DFT results

We ran r²SCAN+rVV10 and r²SCAN on Ba2AuP in R3m and found that its largest longitudinal piezoelectric stress constant is 0.18 C/m2, its effective d$_{33}$ along the optimum direction is 5.9 pC/N, its maximum shear piezoelectric response d$_{shear}$ is 7.0 pC/N, its magnitude of the hydrostatic piezoelectric coefficient d$_{h}$ is 0.7 pC/N, its longitudinal piezoelectric g constant maximised over direction is 44.3 mV m/N and its maximum thickness-mode electromechanical coupling coefficient k_t² is 0.5 %.

When Ca3Al3TaSi2O14 in P321 is calculated with DFT (r2SCAN), the largest longitudinal piezoelectric stress constant is 0.31 C/m2, the effective d$_{33}$ along the optimum direction is 3.4 pC/N, the maximum shear piezoelectric response d$_{shear}$ is 9.6 pC/N, the magnitude of the hydrostatic piezoelectric coefficient d$_{h}$ is 0.0 pC/N, the longitudinal piezoelectric g constant maximised over direction is 26.4 mV m/N and the maximum thickness-mode electromechanical coupling coefficient k_t² is 0.5 %.

When monoclinic YAgSeS in P2$_{1}$, monoclinic is calculated with DFT (r2SCAN), the largest longitudinal piezoelectric stress constant is 0.20 C/m2, the effective d$_{33}$ along the optimum direction is 2.3 pC/N, the maximum shear piezoelectric response d$_{shear}$ is 8.8 pC/N, the magnitude of the hydrostatic piezoelectric coefficient d$_{h}$ is 0.5 pC/N, the longitudinal piezoelectric g constant maximised over direction is 14.6 mV m/N and the maximum thickness-mode electromechanical coupling coefficient k_t² is 0.2 %.

We ran r²SCAN+U and HSE06 on monoclinic CuCoTeO$_{6}$ in Pc, monoclinic and found that its largest longitudinal piezoelectric stress constant is 0.25 C/m2, its effective d$_{33}$ along the optimum direction is 1.6 pC/N, its maximum shear piezoelectric response d$_{shear}$ is 2.8 pC/N, its magnitude of the hydrostatic piezoelectric coefficient d$_{h}$ is 0.6 pC/N, its longitudinal piezoelectric g constant maximised over direction is 13.7 mV m/N and its maximum thickness-mode electromechanical coupling coefficient k_t² is 0.1 %.